Simulation summary

Within DFT-r2SCAN, ZnCN2 [Cmc21] (temperature: 300) is found to have a four-phonon contribution to the total scattering rate of heat-carrying phonons at 300 K (BTE, r2SCAN) of 28 % and a thermal-conductivity-weighted median phonon mean free path at 300 K from r2SCAN BTE calculations of 35.1 nm.